DFT results

At the r2SCAN meta-GGA level, AgCrTiS4 in I212121 shows a G of 25.9 GPa, a Young's modulus of elasticity of 70.4 GPa, a Poisson's ratio of 0.36, a D_calc of 4.14 g/cm^3, an inverse volume compressibility of 84.9 GPa and a Ranganathan–Ostoja-Starzewski anisotropy index of 0.38.

At the r2SCAN+rVV10 with HSE06 band edges level, the point defect Vac_Al in AgCuAl2Te4 in I-4 (site 2d at 0 0.5 0.75) (remark: further charges may be stable) shows a no. of unpaired electrons for defect charge -1 of 2, a no. of unpaired electrons for defect charge -2 of 1 and a no. of unpaired electrons for defect charge -3 of 0.00.

At the HSE06 hybrid DFT level, the (100) surface of Ta4W4Mo3 in C2/m (14.3 Å film) shows an average DOS within approximately ±0.2 eV of the Fermi level of 0.614 states/eV per atom.

According to r2SCAN shifted to the HSE06 gap+SOC, LiBaBiSe3 in P2_1/m has a computed onset–gap separation (E_onset − E_gap) of 0.05 eV, an optical absorption edge at 10 μm⁻¹ (direct transitions only) of 2.03 eV, an absorption coefficient at 589 nm from direct transitions of 15 per μm and a maximum theoretical PV efficiency for a 0.5-micrometer-thick absorber (direct absorption only) of 29.4 %.

According to r2SCAN meta-GGA, RbAgZrF6 in P312 has a lowest zone-center optical phonon frequency (negative if imaginary) of 16.18 1/cm, an average ε_∞ of 2.037, a long-wavelength refractive index n_∞ averaged over polarisation directions of 1.427 and a birefringence (n_e − n_o) of -0.065.

At the r2SCAN+rVV10 shifted to the HSE06 gap level, Li2Tl2PaSe4 in C2/m shows a long-wavelength limit of the optical refractive index n_∞ of 2.53, a high-frequency dielectric constant ε_∞ of 6.40, a RI at 589 nm of 2.77, a long-wavelength birefringence of 0.118, an optical birefringence at 589 nm of 0.254 and an optical absorption edge at 1 μm⁻¹ (direct transitions only) of 2.11 eV.

At the HSE06 hybrid DFT level, Tl3Cu2Br4Cl2 in I4/mmm shows a computed electronic band gap of 0.00 eV.

At the r2SCAN+rVV10 level, Pd3RhSe8 in R-3m shows an optical dielectric constant (real part, 633 nm) of 6.0 and an optical dielectric constant (imaginary part, 633 nm) of 21.

According to r2SCAN with HSE06 band edges, the point defect C_O in calcium metaphosphate in Cc (site 4a at 0.11 0.1 0.54) has a (−1/−2) double acceptor level above the valence band of 5.12 eV and a (−1/−2) double acceptor level below the conduction band of 2.57 eV.

At the DFT (PBEsol) level, K5AuBr4 in C2/m (on the lattice of K5AuCl4) shows a lowest zone-center optical phonon frequency (negative if imaginary) of 38.20 1/cm, an average ε_∞ of 3.058 and a long-wavelength refractive index n_∞ averaged over polarisation directions of 1.749.

According to r2SCAN+rVV10, WMo2S2Se2Te2 in P3m1 (P3m1 order with 8% unlike pairs) has a D_calc of 7.194 g/cm^3, a mean nearest-neighbour (NN) spacing of 2.545 angstrom, a lattice parameter along the a axis of 3.325 angstrom and a c of 41.13 angstrom.

At the r2SCAN meta-GGA level, LaAsO4 in I41/a shows an occupation n_5d per La atom of 1.0, a band center ε_5d − E_VBM of occupied La states of -2.74 eV, an occupation n_4f per La atom of 0.2, a band center ε_4f − E_VBM of occupied La states of -1.70 eV, an occupation n_4s per As atom of 0.5 and a band center ε_4s − E_VBM of occupied As states of -7.80 eV.

At the r2SCAN+rVV10 level, trigonal silica(10-10)/wolframite indium niobate (010) shows a shortest distance across the interface of 1.69 angstrom.

According to r2SCAN with HSE06 band edges, the point defect Vac_O in AgC3O5N5 in P2_1/c (site 4e at 0.1 0.66 0.47) (remark: Its formation energy is below zero at every Fermi level, so either the crystal takes up this defect in bulk, or a competing phase that would limit it isn't listed) has a zero-phonon line energy E_ZPL for capture of an electron by the defect with charge +1 of 1.96 eV, a d_FC (electron capture, initial charge state +1) of 0.38 eV, a mean energy of the phonons coupled to electron capture by a center of charge +1 of 79 meV, a classical barrier for nonradiative electron capture in the +1 charge state of 1.64 eV, a peak emission energy E_em for electron capture at charge +1 (if radiative) of 1.58 eV and an emission linewidth at 300 K for electron capture by the +1 charge state of 0.43 eV.

At the r2SCAN+rVV10 level, NiPtBi6 in C2/m shows an occupation n_3d per Ni atom of 8.9, a centroid of the occupied Ni 3d PDOS (E_F = 0) of -2.16 eV, an occupation n_5d per Pt atom of 9.0, a centroid of the occupied Pt 5d PDOS (E_F = 0) of -3.78 eV, an occupation n_6s per Bi atom of 1.9 and a centroid of the occupied Bi 6s PDOS (E_F = 0) of -11.12 eV.

According to r2SCAN meta-GGA, W2RhPt6 in C2/m has an ε″ (interband, 3 eV) of 23 and an ε″ (interband, 5 eV) of 8.2.

According to r2SCAN+rVV10, GdBiBr6 in C2 has a net magnetization of 0.88 μB/atom.

According to DFT-LDA, RuRhGa2 in P4/mmm (on the lattice of RuRhAl2) has a computed electronic band gap of 0.00 eV.

According to r2SCAN meta-GGA, NiRhPtZn in F-43m has an average atomic basin volume of nickel from Bader analysis of 10.1 Å^3, an average atomic basin volume of rhodium from Bader analysis of 15.2 Å^3, an average atomic basin volume of platinum from Bader analysis of 17.8 Å^3 and an average atomic basin volume of zinc from Bader analysis of 9.9 Å^3.

At the r2SCAN meta-GGA level, barium tetragermanate in P321 shows an elastic stiffness constant C11 of 156 GPa, an elastic stiffness constant C12 of 68.7 GPa, an elastic stiffness constant C13 of 64.9 GPa, an elastic stiffness constant C33 of 183 GPa, an elastic stiffness constant C44 of 52.4 GPa and an elastic stiffness constant C14 of 3.7 GPa.

At the r2SCAN+SOC level, VPO4·H2O in C2/c shows a spin magnetization of 0.27 T.

According to r2SCAN with HSE06 band edges, Zn on Cu's site in CuMg2GaS4 in I-42m (remark: further charges may be stable) has a no. of unpaired electrons for defect charge +1 of 0.00 and a no. of unpaired electrons for defect charge 0 of 1.

According to r2SCAN meta-GGA, low-temperature orthorhombic lanthanum cuprate has a D_calc of 7.07 g/cm^3, an energy relative to competing phases of 25 meV/atom and a cohesive energy of 6.15 eV per atom. When it is measured, the density is 7.03 g/cm³ (single crystal, annealed in N2).

At the r2SCAN-L level, NbMnRu2 in P4/mmm shows an average DOS within approximately ±0.2 eV of the Fermi level of 0.539 states/eV per atom, an average v_F of 3.645 10⁵ m/s, a spin polarization near E_F of 55.22 % and a largest on-site spin moment of 3.526 Bohr magnetons.

At the r2SCAN+rVV10 level, NpP2S6 in P42/m shows a Bader partial charge averaged over Np sites of 2.07 e, a Bader partial charge averaged over P sites of 1.38 e and a Bader partial charge averaged over S sites of -0.80 e.

According to r2SCAN+rVV10, C13H17BrO5S in P21 has an energy above the convex hull of 203 meV/atom, a cohesive energy of 4.60 eV per atom and a D_calc of 1.68 g/cm^3.

According to r2SCAN+U+rVV10, K3Cu2Br7 in I4/mmm has an electronic DOS at the Fermi energy of 0.21 per eV per atom.

According to DFT (PBEsol), CaPdAuZn in R3m has a stiffness matrix element C13 of 30.65 GPa, a stiffness matrix element C33 of 64.27 GPa, a stiffness matrix element C44 of 21.07 GPa, an orientationally averaged unscreened plasma frequency of 5.942 eV, an ab-plane unscreened plasma frequency of 6.545 eV and an unscreened plasma frequency along c of 4.498 eV.

According to r2SCAN shifted to the HSE06 gap, PrEr3S6 in P21/m (remark: 4f levels left out) has a computed onset–gap separation (E_onset − E_gap) of 0.68 eV, an optical absorption edge at 10 μm⁻¹ (direct transitions only) of 3.86 eV, an absorption coefficient at 589 nm from direct transitions of 0.052 per μm and a maximum theoretical PV efficiency for a 0.5-micrometer-thick absorber (direct absorption only) of 10.2 %.

According to r2SCAN+U, MgMn(CO3)2 in R-3 has a Mg c-axis RMS displacement at 298 K of 0.081 angstrom, an rms displacement of Mg perpendicular to c at 298 K of 0.075 angstrom, a Mn c-axis RMS displacement at 298 K of 0.083 angstrom, an rms displacement of Mn perpendicular to c at 298 K of 0.079 angstrom, a C c-axis RMS displacement at 298 K of 0.078 angstrom and an rms displacement of C perpendicular to c at 298 K of 0.070 angstrom.

At the r2SCAN with HSE06 band edges level, the point defect N_O in weberite-type Y3TaO7 in C222_1 (site 4b at 0 0.43 0.25) shows a (+3/+2) triple donor level below the conduction band of 4.55 eV.

At the r2SCAN+U level, norbergite-type Fe3BO6 shows a net magnetization of 0.00 μB/atom.